| Compound | Space group | measured | Method | Remark | Heat of formation [eV/atom] |
|---|---|---|---|---|---|
| orthorhombic Sr2NiO3 | Immm | - | r2SCAN+U | - | -2.40 |
| mertieite-II (Pd8Sb3) | - | - | r²SCAN | - | -0.45 |
| rhombohedral MnBi2FeO6 | R-3 | - | LAK | doubtful: it includes the strain energy of another functional's geometry | -1.60 |
| Ba6PtRu2O12Cl2 | P-3m1 | - | r²SCAN | - | -2.27 |
| Sr4SnGeO8 | Cmmm | - | MACE-MPA-0 (machine-learned potential) | - | -2.55 |
| orthorhombic TiRuGe | Ima2 | - | r²SCAN | - | -0.72 |
| tetragonal Mn2PtAl | I-4m2 | - | r²SCAN | - | -0.63 |
| Ba2LuCu3O6 | P4/mmm | - | r2SCAN+U | - | -2.17 |
| monoclinic AgBiF5 | C2/c | - | r²SCAN | - | -2.00 |
| tetragonal YPd6Ga | P4/mmm | - | GGA-PBEsol | - | -0.67 |
| rhombohedral K3Rh2O6 | R-3 | - | r²SCAN | - | -1.26 |
| cubic ruthenium monosilicide | F-43m | RuSi (phase not stated): formation enthalpy -67 kJ/mol, or -0.347 eV/atom (298 K) | RPA@r2SCAN | - | 0.48 |